Simulation summary

According to r²SCAN, monoclinic CdCuO2 [C2] has a cell volume (16 atoms) of 193.9 Å³.

At the r²SCAN level, rhombohedral Hg4S3Te [R3m] shows a cell volume (hexagonal axes) of 678.2 Å³ and a number of formula units Z of 3.

At the HISS level, cubic InRh2Cd [Fm-3m] shows a unit cell volume of 256.6 Å³ and a number of atoms in the cell of 16.

According to r2SCAN+U+rVV10, orthorhombic MnLi5I8 [Cmmm] has a volume of the conventional unit cell of 822.1 Å³, a number of formula units Z of 2 and a volume per atom of 29.36 Å³.

At the GGA-PBEsol level, rhombohedral LaKSeTe [R3m] shows a unit cell volume (hexagonal axes, Z = 3) of 412.5 Å³ and a volume per atom of 34.37 Å³.

At the MACE-MPA-0+D3(BJ) (machine-learned potential) level, orthorhombic SnTeO4 [Cmmm] shows a cell volume of 162.7 Å³ and a number of formula units Z of 2.

At the HISS level, MgZn3S2Se2 [Pm] shows a volume of the conventional unit cell of 175.2 Å³, a number of formula units Z of 1 and a volume per atom of 21.91 Å³.

According to PET-OMAD-S (machine-learned potential), tetragonal GaS (gallium(II) sulfide) [I4/mcm] has a unit cell volume of 318.6 Å³ and a number of formula units Z of 8.

According to r2SCAN+rVV10, NiMnI2 [R3m] has a volume of the unit cell (hexagonal axes) of 308.3 Å³ and a number of formula units Z of 3.

According to SevenNet-0 (machine-learned potential), tetragonal Mn2HfAs2 [I4/mmm] (remark: doubtful: it relaxed to a cell whose proportions differ from the given one's by over 8%) has a unit cell volume (Z = 2) of 152.3 Å³.

According to MACE-MPA-0 (machine-learned potential), spinel Sc2ZnO4 has a cell volume of 685.9 Å³ and a number of atoms in the cell of 56.

According to GGA-PBEsol, tetragonal AlPO4 (aluminum phosphate) [I-4] has a conventional cell volume of 187.3 Å³ and a number of atoms in the cell of 12.

According to SOGGA, monoclinic SnBa5S6 [C2/m] has a unit cell volume of 722.3 Å³, a number of formula units Z of 2 and a volume per atom of 30.10 Å³.

According to r²SCAN, Ga14AlCrO24 [P1] has a conventional cell volume of 417.2 Å³ and a number of atoms in the cell of 40.

According to EAM (force field), CoFe [Cmmm] has a unit cell volume of 45.41 Å³ and a number of atoms in the cell of 4.

According to r²SCAN, Mo3Si4C7 [R3m] has a volume of the conventional unit cell (hexagonal axes, Z = 3) of 477.8 Å³.